DFT results

When TlCd₂AuTe₃ (space group P6₃/mmc, No. 194) is calculated with r²SCAN+rVV10, the magnetic moment per formula unit is 0.00 μB.
We ran PBEsol+U on HfWV₂O₈ (space group Cmm2, No. 35) (remark: another spin order may be lower) and found that its magnetic moment per formula unit is 4.01 μB.
We ran DFT (PBE) on Fe₄CoNi₃ (space group I4/mmm, No. 139) (remark: another spin order may be lower) and found that its magnetic moment per formula unit is 13.85 μB.
We ran DFT (LDA) on spinel MgNi₂O₄ and found that its magnetic moment per formula unit is 1.99 μB.
When PaCoGeH₂ (space group P6̄m2, No. 187) is calculated with r²SCAN+rVV10, the magnetic moment per formula unit is 0.00 μB.
When LiIrGa₂ (space group Fm3̄m, No. 225) is calculated with r²SCAN+rVV10, the magnetic moment per formula unit is 0.00 μB.
When TaVAl (space group Imma, No. 74) is calculated with DFT (r2SCAN), the magnetic moment per formula unit is 0.00 μB.
When Mn7SnN2 (space group P4/mmm) is calculated with DFT (r2SCAN), the magnetic moment per formula unit is 2.59 μB.
We ran DFT (r2SCAN) on Ir₂(SeO₃)₃ (space group P6₃/m, No. 176) and found that its magnetic moment per formula unit is 0.00 μB.
When Ti₃Si (space group I4̄2m, No. 121) is calculated with DFT (r2SCAN) (remark: the magnetic order is undecided), the magnetic moment per formula unit is 0.00 μB.
We ran DFT (LDA) on Fe₃Pd (space group R3̄m, No. 166) and found that its magnetic moment per formula unit is 8.19 μB.
When marcasite-type FeSe₂ is calculated with revPBE+D3, the magnetic moment per formula unit is 0.00 μB.